Calculated properties

LaOSbZn (P4/nmm), O vacancy (VO), at the allowed chemical potentials that minimize its formation energy | r2SCAN with HSE06 band edges (remark: further charges may be stable) | defect formation energy at mid-gap: 1.30 eV